DFT results

SrPb3S4 [No. 65]; vdW-DF2; calculated widest gap near the Fermi level 0.915 eV; calculated gap between filled and empty levels 0.915 eV
Zn4HfSnO8 [No. 10]; AK13; calculated widest gap near the Fermi level 2.714 eV; calculated gap between filled and empty levels 2.714 eV
Cu2ZnGeTe4 [I-42m]; HSE06 (remark: doubtful); calculated widest gap near the Fermi level 0.457 eV; calculated gap between filled and empty levels 0.457 eV
Y2ZnO4 [No. 12], bismuth substitutional on yttrium (site 2 of 2), 1 out of 8; r2SCAN; calculated widest gap near the Fermi level 3.114 eV; calculated gap between filled and empty levels 3.114 eV